Computed values

Compound; Space group; Functional; Result
Y6AlSi2; Immm; r2SCAN, harmonic; "max. phonon freq. (r2SCAN) 410 cm-1; r2SCAN frequency of the softest cell-doubling mode (imaginary shown as negative) 43 cm-1; high-to-low edge ratio of the lowest-lying vibrational band gap at the r2SCAN level (1 if no gap opens) 1.08; C_V per unit volume at 298 K (r²SCAN, harmonic) 1.495 MJ/(m³·K)"
BaCu2Te2; Pnma; r2SCAN, harmonic; "max. phonon freq. (r2SCAN) 167 cm-1; r2SCAN frequency of the softest primitive-cell-doubling mode (negative when imaginary) 17 cm-1; high-to-low edge ratio of the lowest-lying vibrational band gap at the r2SCAN level (1 if no gap opens) 1"
LaYTe₃; Cmcm, orthorhombic; r2SCAN, harmonic; "max. phonon freq. (r2SCAN) 202 cm-1; r2SCAN frequency of the softest cell-doubling mode (imaginary shown as negative) 15 cm-1; high-to-low edge ratio of the lowest-lying vibrational band gap at the r2SCAN level (1 if no gap opens) 1; C_V per unit volume at 298 K (r²SCAN, harmonic) 1.183 MJ/(m³·K)"